Simulation summary

[r²SCAN + spin-orbit coupling] AuSnAs (C2, No. 5) (remark: The undoped crystal's own electrons and holes change the coefficient by 10 μV/K or more up to 10¹⁹ per cm³ at 300 K, up to 10²⁰ at 600 K and up to 10²⁰ at 900 K, and the second set's often at heavier doping and lower temperature too. Those values, of which some even have their sign reversed, hang on the gap, and on giving electrons and holes the same relaxation time. r2SCAN usually makes a gap too narrow. HSE06 gives these bands a gap of 0.14 eV): S (undoped, third-best conducting axis, 300 K) = -102 uV/K, S (undoped, third-best conducting axis, 600 K) = -134 uV/K, S (undoped, third-best conducting axis, 900 K) = -123 uV/K
[r²SCAN + spin-orbit coupling] L12 Pt₃Pb (Pm3̄m, No. 221) (remark: The undoped crystal's own electrons and holes change the coefficient by 10 μV/K or more up to 10²¹ per cm³ at 300 K, up to 10²¹ at 600 K and up to 10²¹ at 900 K, and the second set's often at heavier doping and lower temperature too. Those values hang on the overlap, and on giving electrons and holes the same relaxation time. HSE06 gives these bands no gap): thermopower S (undoped, T = 300 K) = 28 uV/K, thermopower S (undoped, T = 600 K) = 25 uV/K, thermopower S (undoped, T = 900 K) = 13 uV/K
[r²SCAN + spin-orbit coupling] ordered ZnSe₀.₇₅S₀.₂₅ (R3m, No. 160): thermopower S (undoped, T = 900 K) = -744 uV/K
[r²SCAN + spin-orbit coupling] chalcopyrite CdGeP₂ (I4̄2d, No. 122): thermopower S (undoped, T = 900 K) = -349 uV/K
[r²SCAN + spin-orbit coupling] Pb₂Se₅ (P1, No. 1) (remark: The undoped crystal's own electrons and holes change the coefficient by 10 μV/K or more up to 10¹⁸ per cm³ at 300 K, up to 10¹⁹ at 600 K and up to 10²⁰ at 900 K, and the second set's often at heavier doping and lower temperature too. Those values, of which some even have their sign reversed, hang on the gap, and on giving electrons and holes the same relaxation time. r2SCAN usually makes a gap too narrow. HSE06 gives these bands a gap of 0.59 eV): thermopower S (undoped, T = 300 K) = -180 uV/K, thermopower S (undoped, T = 600 K) = -151 uV/K, thermopower S (undoped, T = 900 K) = -128 uV/K
[HSE06 + spin-orbit coupling] PtSnSe₄ (P2/m, No. 10): thermopower S (undoped, T = 600 K) = 93 uV/K, thermopower S (undoped, T = 900 K) = 37 uV/K
[r²SCAN + spin-orbit coupling] Ba₃Bi₂TeO₉ (P3̄c1, No. 165): intrinsic Seebeck coefficient along the a axis at 900 K = -508 uV/K, intrinsic c-axis thermopower at 900 K = -264 uV/K
[r²SCAN + spin-orbit coupling] KCu₃Se₂ (C2/m, No. 12) (remark: The undoped crystal's own electrons and holes change the coefficient by 10 μV/K or more up to 10¹⁹ per cm³ at 600 K and up to 10²⁰ at 900 K, and the second set's often at heavier doping and lower temperature too. Those values, of which some even have their sign reversed, hang on the gap, and on giving electrons and holes the same relaxation time. r2SCAN usually makes a gap too narrow. HSE06 gives these bands a gap of 1.02 eV): Seebeck coefficient α (undoped, direction of maximum σ, T = 300 K) = 111 uV/K, Seebeck coefficient α (undoped, direction of maximum σ, T = 600 K) = 111 uV/K, Seebeck coefficient α (undoped, direction of maximum σ, T = 900 K) = -289 uV/K, undoped Seebeck coefficient along the second-best conducting direction at 300 K = -660 uV/K, undoped Seebeck coefficient along the second-best conducting direction at 600 K = -373 uV/K, undoped Seebeck coefficient along the second-best conducting direction at 900 K = 118 uV/K
[HSE06 + spin-orbit coupling] CdSnSbP (Cc, No. 9): thermopower S (undoped, T = 300 K) = -605 uV/K, thermopower S (undoped, T = 600 K) = -337 uV/K, thermopower S (undoped, T = 900 K) = -229 uV/K
[r²SCAN + spin-orbit coupling] LaSc₃S₆ (P2₁/m, No. 11) (remark: The undoped crystal's own electrons and holes change the coefficient by 10 μV/K or more up to 10¹⁸ per cm³ at 900 K, and the second set's often at heavier doping and lower temperature too. Those values hang on the gap, and on giving electrons and holes the same relaxation time. r2SCAN usually makes a gap too narrow. HSE06 gives these bands a gap of 1.45 eV): Seebeck coefficient α (undoped, direction of maximum σ, T = 600 K) = 595 uV/K, Seebeck coefficient α (undoped, direction of maximum σ, T = 900 K) = -244 uV/K, undoped Seebeck coefficient along the second-best conducting direction at 600 K = -321 uV/K, undoped Seebeck coefficient along the second-best conducting direction at 900 K = 392 uV/K, S (undoped, third-best conducting axis, 600 K) = -112 uV/K, S (undoped, third-best conducting axis, 900 K) = -27 uV/K
[HSE06 + spin-orbit coupling] ZrPtSi (Pnma): thermopower S (undoped, T = 300 K) = -20 uV/K, thermopower S (undoped, T = 600 K) = -19 uV/K, thermopower S (undoped, T = 900 K) = -21 uV/K
[r²SCAN + spin-orbit coupling] Na₂AuAs (Cmcm, No. 63) (remark: The undoped crystal's own electrons and holes change the coefficient by 10 μV/K or more up to 10¹⁹ per cm³ at 600 K and up to 10¹⁹ at 900 K, and the second set's often at heavier doping and lower temperature too. Those values, of which some even have their sign reversed, hang on the gap, and on giving electrons and holes the same relaxation time. r2SCAN usually makes a gap too narrow. HSE06 gives these bands a gap of 0.69 eV): thermopower S (undoped, T = 300 K) = -118 uV/K, thermopower S (undoped, T = 600 K) = -102 uV/K, thermopower S (undoped, T = 900 K) = -103 uV/K
[r²SCAN + spin-orbit coupling] Sn₂Te₅ (C2/m, No. 12) (remark: The undoped crystal's own electrons and holes change the coefficient by 10 μV/K or more up to 10¹⁸ per cm³ at 300 K, up to 10¹⁹ at 600 K and up to 10¹⁹ at 900 K, and the second set's often at heavier doping and lower temperature too. Those values hang on the gap, and on giving electrons and holes the same relaxation time. r2SCAN usually makes a gap too narrow. HSE06 gives these bands a gap of 0.32 eV): thermopower S (undoped, T = 300 K) = 80 uV/K, thermopower S (undoped, T = 600 K) = 64 uV/K, thermopower S (undoped, T = 900 K) = 54 uV/K
[r²SCAN + spin-orbit coupling] AgInSeS (I212121) (remark: The undoped crystal's own electrons and holes change the coefficient by 10 μV/K or more up to 10¹⁸ per cm³ at 600 K and up to 10¹⁹ at 900 K, and the second set's often at heavier doping and lower temperature too. Those values, of which some even have their sign reversed, hang on the gap, and on giving electrons and holes the same relaxation time. r2SCAN usually makes a gap too narrow. HSE06 gives these bands a gap of 1.23 eV): intrinsic Seebeck coefficient along the a axis at 600 K = -440 uV/K, intrinsic Seebeck coefficient along the a axis at 900 K = -295 uV/K, thermopower S (undoped, b direction, 600 K) = -422 uV/K, thermopower S (undoped, b direction, 900 K) = -286 uV/K, intrinsic c-axis thermopower at 600 K = -412 uV/K, intrinsic c-axis thermopower at 900 K = -295 uV/K
[HSE06 + spin-orbit coupling] Ca₂SnTe₃ (Immm, No. 71): thermopower S (undoped, T = 900 K) = -313 uV/K
[r²SCAN + spin-orbit coupling] AgInTeSe (I2₁2₁2₁, No. 24) (remark: The undoped crystal's own electrons and holes change the coefficient by 10 μV/K or more up to 10¹⁸ per cm³ at 600 K and up to 10¹⁹ at 900 K, and the second set's often at heavier doping and lower temperature too. Those values, of which some even have their sign reversed, hang on the gap, and on giving electrons and holes the same relaxation time. r2SCAN usually makes a gap too narrow. HSE06 gives these bands a gap of 0.81 eV): intrinsic Seebeck coefficient along the a axis at 300 K = -515 uV/K, intrinsic Seebeck coefficient along the a axis at 600 K = -256 uV/K, intrinsic Seebeck coefficient along the a axis at 900 K = -175 uV/K, thermopower S (undoped, b direction, 300 K) = -510 uV/K, thermopower S (undoped, b direction, 600 K) = -250 uV/K, thermopower S (undoped, b direction, 900 K) = -169 uV/K
[r²SCAN + spin-orbit coupling] WTe₂ (P6̄m2, No. 187) (remark: The undoped crystal's own electrons and holes change the coefficient by 10 μV/K or more up to 10¹⁹ per cm³ at 900 K, and the second set's often at heavier doping and lower temperature too. Those values hang on the gap, and on giving electrons and holes the same relaxation time. r2SCAN usually makes a gap too narrow. HSE06 gives these bands a gap of 0.97 eV): intrinsic Seebeck coefficient along the a axis at 600 K = -36 uV/K, intrinsic Seebeck coefficient along the a axis at 900 K = -76 uV/K
[HSE06 + spin-orbit coupling] Ba₂ZrS₄ (I4/mmm, No. 139): intrinsic Seebeck coefficient along the a axis at 900 K = -688 uV/K, intrinsic c-axis thermopower at 900 K = 1033 uV/K
[HSE06 + spin-orbit coupling] chalcopyrite CuGaTe₂: intrinsic Seebeck coefficient along the a axis at 600 K = -349 uV/K, intrinsic Seebeck coefficient along the a axis at 900 K = -199 uV/K, intrinsic c-axis thermopower at 600 K = -236 uV/K, intrinsic c-axis thermopower at 900 K = -85 uV/K
[HSE06 + spin-orbit coupling] NbO₂I (Pnma, No. 62): thermopower S (undoped, T = 900 K) = -67 uV/K
[r²SCAN + spin-orbit coupling] LaY3S6 (P21/m): Seebeck coefficient α (undoped, direction of maximum σ, T = 900 K) = -460 uV/K, undoped Seebeck coefficient along the second-best conducting direction at 900 K = 360 uV/K, S (undoped, third-best conducting axis, 900 K) = -104 uV/K
[r²SCAN + spin-orbit coupling] AgHg₂BS₄ (Pmn2₁, No. 31) (remark: The undoped crystal's own electrons and holes change the coefficient by 10 μV/K or more up to 10¹⁸ per cm³ at 900 K, and the second set's often at heavier doping and lower temperature too. Those values hang on the gap, and on giving electrons and holes the same relaxation time. r2SCAN usually makes a gap too narrow. HSE06 gives these bands a gap of 1.63 eV): intrinsic Seebeck coefficient along the a axis at 600 K = -674 uV/K, intrinsic Seebeck coefficient along the a axis at 900 K = -465 uV/K, thermopower S (undoped, b direction, 600 K) = -579 uV/K, thermopower S (undoped, b direction, 900 K) = -415 uV/K, intrinsic c-axis thermopower at 600 K = -693 uV/K, intrinsic c-axis thermopower at 900 K = -471 uV/K
[r²SCAN + spin-orbit coupling] BaAu₂ (P6/mmm, No. 191) (remark: The undoped crystal's own electrons and holes change the coefficient by 10 μV/K or more up to 10²¹ per cm³ at 300 K, up to 10²¹ at 600 K and up to 10²¹ at 900 K, and the second set's often at heavier doping and lower temperature too. Those values, of which some even have their sign reversed, hang on the overlap, and on giving electrons and holes the same relaxation time. r2SCAN can close a real gap. HSE06 gives these bands no gap): intrinsic Seebeck coefficient along the a axis at 300 K = -6 uV/K, intrinsic Seebeck coefficient along the a axis at 600 K = -12 uV/K, intrinsic Seebeck coefficient along the a axis at 900 K = -16 uV/K, intrinsic c-axis thermopower at 300 K = -8 uV/K, intrinsic c-axis thermopower at 600 K = -15 uV/K, intrinsic c-axis thermopower at 900 K = -20 uV/K
[r²SCAN + spin-orbit coupling] InAlP2 (P-4m2): intrinsic Seebeck coefficient along the a axis at 900 K = -59 uV/K, intrinsic c-axis thermopower at 900 K = -430 uV/K